Formula	Symmetry	Method	Width of the hyperbolic region [eV]	Mean imaginary part of the interband dielectric function from 800 to 2500 nm
Mg2Ni3As	P63/mmc, No. 194	r²SCAN	0.00	42
Ca2Cu2Sn3	C2/m, No. 12	r²SCAN	0.00	36
Pd6AlSe2	I4mm, No. 107	r²SCAN	0.00	43
BaMg2Ni	Cmcm, No. 63	r²SCAN	0.00	32
CrNi9In2	P4/mmm, No. 123	r²SCAN	0.00	68
ScZr2Ir3	P-3m1	r²SCAN	0.00	20
ordered YAu2In0.5Al1.5	P-4m2, No. 115	r²SCAN	0.00	26
ordered IrSn0.5Ge0.5	Pmmn, No. 59	r²SCAN	0.00	19
CaIr2In5	Immm, No. 71	r²SCAN	0.00	36
SrPt2In7	I4/mmm, No. 139	r²SCAN	0.00	38
Mg3Au2In	Pmc21, No. 26	r²SCAN	0.00	61
SrYAu2	P4/mmm, No. 123	r²SCAN	0.00	23
LaRuGe2Si	I4mm, No. 107	r²SCAN	0.00	26
Ni3Zn2In	P4/mmm, No. 123	r²SCAN	0.00	18
SnTaS2	P-6m2, No. 187	r²SCAN	0.27	9.5
CaLaSe2	I41/amd, No. 141	r²SCAN+rVV10	0.00	4.6